DFT results

## intermetallic LiAg [P3m1]
PET-OMat-S (machine-learned potential) results
volume of the conventional unit cell: 69.79 Å³
number of atoms in the cell: 4

## SiC [Amm2]
GFN1-xTB (tight binding) results
volume of the conventional unit cell (16 atoms): 183.0 Å³

## rocksalt FeO
LAK results
volume of the conventional unit cell: 79.83 Å³
number of formula units Z: 4

## intermetallic Lu2Ir2Al [Immm]
r²SCAN results
volume of the conventional unit cell (10 atoms): 191.5 Å³